compound & symmetry & system & method & total magnetic moment change ΔM upon vacancy formation [μ_B] \\
\hline
cubic Ba$_{3}$Bi$_{4}$K$_{5}$O$_{24}$Zr$_{4}$ & P$\bar{4}$3m, #215 & V$_{\mathrm{O}}^{0}$ defect & r2SCAN meta-GGA & 0.00 \\
monoclinic Ti$_{2}$Pd$_{5}$ intermetallic & C2/c, #15 & V$_{\mathrm{Ti}}^{0}$ defect & r2SCAN meta-GGA & 0.00 \\
triclinic O$_{11}$Si$_{4}$V$_{2}$ & P$\bar{1}$, #2 & v$_{\mathrm{O}}^{0}$ defect & r2SCAN+U & 0.00 \\
cubic Ti$_{7}$WN$_{8}$ (titanium tungsten nitride) & P$\bar{4}$3m, #215 & V$_{\mathrm{N}}^{0}$ defect & r2SCAN meta-GGA & 0.00 \\